Task: estimate the r2SCAN shifted to the HSE06 gap result for WTiNa2O6 in No. 99.
Answer: static index of refraction (electronic only) 2.18, high-frequency dielectric constant ε∞ 4.74, n at 589 nm 2.27, long-wavelength birefringence 0.089, Δn(589 nm) 0.122 and Abbe number (νd) 17

Q: What does r2SCAN give for Ru7Ba2O18 in No. 2?
A: The distance between the nearest ruthenium and oxygen atoms is 1.86 Å and the distance between the nearest barium and oxygen atoms is 2.72 Å.

Task: estimate the r2SCAN + spin-orbit coupling result for CaBa3Ge2 in No. 72 (remark: The undoped crystal's own electrons and holes change the coefficient by 10 μV/K or more up to 10¹⁸ per cm³ at 300 K, up to 10¹⁹ at 600 K and up to 10²⁰ at 900 K, and the second set's often at heavier doping and lower temperature too. Those values, of which some even have their sign reversed, hang on the gap, and on giving electrons and holes the same relaxation time. r2SCAN usually makes a gap too narrow. HSE06 gives these bands a gap of 0.33 eV).
Answer: σ/τ at zero doping and T = 300 K 0.047 ×10¹⁸ per Ω m s, σ/τ at zero doping and T = 600 K 0.59 ×10¹⁸ per Ω m s and σ/τ at zero doping and T = 900 K 1.8 ×10¹⁸ per Ω m s

Task: estimate the HSE06 result for interstitial Se in chalcopyrite AgGaSe2 in I-42d.
Answer: (+1/0) CTL above the VBM 0.23 eV and (+1/0) CTL below the CBM 1.21 eV

Task: estimate the HSE06 result for a native oxygen interstitial in SnBi12O20 in No. 197.
Answer: (+2/0) CTL above the VBM 0.89 eV, (+2/0) CTL below the CBM 2.62 eV, (0/−2) CTL above the VBM 1.64 eV and (0/−2) CTL below the CBM 1.88 eV

Task: estimate the PET-OMat-S (machine-learned potential) result for monoclinic strontium aluminate (under biaxial strain of -1.5% in the (010) plane, other dimensions fixed).
Answer: E_strained − E_unstrained 3.874 meV atom⁻¹ and average in-plane stress (tensile positive) -2.986 GPa

Q: What does r2SCAN give for Sn2Y4C in No. 139?
A: The calculated bandgap energy is 0.00 eV.

Task: estimate the r2SCAN with HSE06 band edges result for an arsenic-site vacancy in scheelite-type lanthanum arsenate (remark: further charges may be stable).
Answer: (+3/+2) CTL above the VBM 0.92 eV, (+3/+2) CTL below the CBM 5.36 eV, (+2/+1) CTL above the VBM 2.17 eV, (+2/+1) CTL below the CBM 4.11 eV, (+1/0) CTL above the VBM 2.62 eV and (+1/0) CTL below the CBM 3.66 eV

Q: What does SevenNet-l3i5 (machine-learned potential) give for Ga4CoRuSc3 in No. 174 ((0001) in-plane biaxial strain of -2.4%)?
A: The E_strained − E_unstrained is 8.854 meV atom⁻¹ and the average in-plane stress (tensile positive) is -3.316 GPa.

Q: What does HSE06 give for delafossite CuInO2 in R-3m (temperature: 300)?
A: The lattice thermal conductivity (LTC) along the highest-LTC direction, HSE06-BTE, 300 K is 41.92 W/m·K, the average isotopically pure lattice thermal conductivity at 300 K (BTE, HSE06) is 32.55 W/m·K, the fraction of the scattering of heat-carrying phonons arising from four-phonon (4ph) processes in an HSE06 Boltzmann transport calculation at 300 K is 8.0 %, the mean free path above which phonons carry half of the heat at 300 K (Boltzmann transport, HSE06) is 183.8 nm, the κL along a at 300 K (HSE06, BTE) is 26.83 W/m·K and the κL along b at 300 K (BTE, HSE06) is 26.83 W/m·K.

Task: estimate the r2SCAN+rVV10 shifted to the HSE06 gap result for C3H10CdCl2O2S in No. 33.
Answer: refractive index along the a axis at 589 nm 1.68, real part of the refractive index for E ∥ b at 589 nm 1.67 and RI at 589 nm (along c) 1.67

Task: estimate the PET-MAD (a learned potential that was trained on r2SCAN), at its own relaxed structure and not DFT's result for 1T-tin disulfide.
Answer: mean atomic volume 23.8 Å3/atom

Q: What does r2SCAN+U give for BaCoSe2O6 in No. 15?
A: The Ba 5p orbital occupancy per atom is 6.0, the occupied Ba 5p band centre relative to the VBM is -10.56 eV, the Co 3d orbital occupancy per atom is 7.2, the occupied Co 3d band centre relative to the VBM is -2.70 eV, the Se 4p orbital occupancy per atom is 2.1 and the occupied Se 4p band centre relative to the VBM is -5.14 eV.

Task: estimate the r2SCAN result for AuPd8Sc2 in No. 12.
Answer: ε′(633 nm) -2.5 and imaginary permittivity ε″ at 633 nm 23

Q: What does r2SCAN give for Al5Mg5Sr2 in No. 47?
A: The reflectivity at 450 nm is 68 %, the reflectivity at 550 nm is 66 %, the reflectivity at 633 nm is 66 % and the reflectivity at 650 nm is 67 %.

Task: estimate the rVV10 result for MnCd2I6 in No. 162.
Answer: lowest optical phonon frequency at Γ (imaginary shown as negative) 30.85 cm-1

Q: What does r2SCAN give for GaIn15Mg4 in No. 123 (remark: metallic, and in good metals electrons carry most of the heat)?
A: The ratio of bulk to shear moduli (K/G) is 4.63, the compressional wave velocity is 3.00 km s⁻¹, the S-wave velocity VS is 1.23 km s⁻¹, the Debye-averaged speed of sound is 1.39 km s⁻¹, the Debye temperature TD is 143 K and the minimum lattice thermal conductivity is 0.36 W/m·K.

Task: estimate the r2SCAN+D4 result for As2Se3 (arsenic triselenide) in No. 166.
Answer: volumetric mass density 5.53 g/cc and energy above the convex hull of competing phases 43 meV atom⁻¹
When As2Se3 (amorphous) is measured, the density is 4.56 g/cm³.

Q: What does phonons at Γ and the response to a field (r2SCAN) give for ZrRuTe in F-43m (temperature: 900, bands: hse06, carriers: holes, doping: 19)?
A: The static dielectric constant εs (AMSET input) is 26.0 and the effective polar phonon frequency in energy units is 33 meV.

Q: What does r2SCAN give for the (001) surface of YBCO-124 (Ba2YCu4O8) (ending in Ba2YO2 over Cu4O6 and, on the other side, ending in Cu4O6 over Ba2YO2)?
A: The γ_avg is 1.19 J/m2 and the mean tensile surface stress τ (in-plane average) is 1.5 N/m.

Q: What does r2SCAN shifted to the HSE06 gap give for FrNa2Cu3P2 in R-3m?
A: The calculated blueshift of the absorption onset from the bandgap is 0.01 eV, the E_onset (direct absorption, α = 10/μm) is 2.09 eV, the optical absorption coefficient for vertical transitions at a wavelength of 589 nm is 12 per μm and the photovoltaic efficiency limit of a 0.5 μm film from direct optical transitions is 32.7 %.

Task: estimate the r2SCAN + spin-orbit coupling result for hole transport in CdHgS2 in No. 156 (remark: The undoped crystal's own electrons and holes change the coefficient by 10 μV/K or more up to 10¹⁸ per cm³ at 600 K and up to 10¹⁹ at 900 K, and the second set's often at heavier doping and lower temperature too. Those values, of which some even have their sign reversed, hang on the gap, and on giving electrons and holes the same relaxation time. r2SCAN usually makes a gap too narrow. HSE06 gives these bands a gap of 1.17 eV).
Answer: absolute Seebeck coefficient S(T = 600 K) at doping level N = 1e+18 cm⁻³ 593 μV K⁻¹, absolute Seebeck coefficient S(T = 600 K) at doping level N = 1e+19 cm⁻³ 454 μV K⁻¹, absolute Seebeck coefficient S(T = 600 K) at doping level N = 1e+20 cm⁻³ 262 μV K⁻¹ and absolute Seebeck coefficient S(T = 600 K) at doping level N = 1e+21 cm⁻³ 109 μV K⁻¹

Q: What does r2SCAN give for Nb3BP in No. 63?
A: The DOS(EF) is 0.46 per eV per atom.

Task: estimate the r2SCAN result for the NpP4S12 (110) surface in No. 88 (terminated by S over 2 S, S, P, P and S, from the bulk band edges).
Answer: surface EA 5.44 eV

Q: What does r2SCAN give for Ga2Ru2Sr2C in No. 12?
A: The unscreened Drude plasma frequency ħω_p is 2.90 eV, the minimum principal-axis bare plasma energy ħω_p,min is 1.96 eV, the lowest plasmon energy ħω_pl is 13.58 eV, the solar absorptance αs (opaque) is 52 %, the luminous transmittance T_lum for a 10 nm thin film is 35 % and the spectral width of the hyperbolic regime is 0.00 eV.

Q: What does BEEF-vdW give for Cd3PbSTe3 in P3m1 (remark: without LO-TO splitting)?
A: The highest-frequency Γ mode without LO–TO splitting is 230 cm-1.

Task: estimate the r2SCAN result for AlZnTi4C2 in No. 187.
Answer: Drude plasma frequency 3.93 eV, square root of the mean-square Fermi velocity 4.12 ×10⁵ m/s, ρ·λ 14.1 ×10⁻¹⁶ Ω m², minimum plasma frequency 1.79 eV, ωp,max 4.64 eV and ρ0λ along the best axis 10.4 ×10⁻¹⁶ Ω m²

Q: What does r2SCAN give for SnAg14Mg in No. 123?
A: The average partial charge on magnesium by Bader partitioning is 1.55 e, the average partial charge on silver by Bader partitioning is -0.13 e and the average partial charge on tin by Bader partitioning is 0.33 e.

Task: estimate the r2SCAN result for AlBaSi5O2N7 in No. 1.
Answer: position of the strongest Raman peak 58 cm-1, Raman peak area percent (strongest line) 18, Raman scattering efficiency of the most intense mode 27 ×10⁻⁹ per cm per sr, total Raman scattering efficiency 150 ×10⁻⁹ per cm per sr and ⟨ε∞⟩ 3.76

Task: estimate the r2SCAN+rVV10 result for NpO2Br2 in I4/mmm.
Answer: energy separation to the next valence band of the same spin 0.00 eV

Q: What does r2SCAN+rVV10 give for amorphous (HfO2)0.601(Y2O3)0.259(La2O3)0.105(Al2O3)0.035 (remark: a learned potential made the glass)?
A: The high-frequency dielectric constant is 4.12 and the relative permittivity εr (static) is 20.7.

Task: estimate the Boltzmann equation in r2SCAN result for Co2WHfSi2 in No. 115 (temperature: 300).
Answer: avg. lattice thermal conductivity (LTC) at 300 K with the r2SCAN meta-GGA 22.7 W/m·K, lattice contribution to the thermal conductivity along the least conducting axis at 300 K, calculated by solving the BTE with the r²SCAN functional 20.27 W/m·K, lattice thermal conductivity anisotropy ratio κ_max/κ_min at 300 K (BTE, r2SCAN) 1.18, r2SCAN BTE mode-averaged phonon linewidth normalized by frequency at 300 K 0.41 % and ratio of coherence conductivity κc to total lattice thermal conductivity κL at 300 K (BTE with the r2SCAN functional) 0.30 %